Computed values

compound	symmetry	functional	net magnetic moment [μB/formula unit]
SnHfBa2O6	Fm-3m	r2SCAN	0.00
Li4AgI	R-3m	r²SCAN+rVV10	0.19
Nb3SBr7	P3m1	r²SCAN+rVV10	0.00
WMnAcKO6	Pc	HSE06	0.00